Simulation summary

CeZnSn intermetallic [P6_3/mmc] by DFT (r2SCAN) -> largest spin moment within a sphere 1.09 μB, best other order less best altermagnet -1.8 meV per magnetic atom
rubidium thallium manganese chloride (RbTlMnCl4) [P2_1/m] by r2SCAN+U+rVV10 -> largest spin moment within a sphere 4.28 μB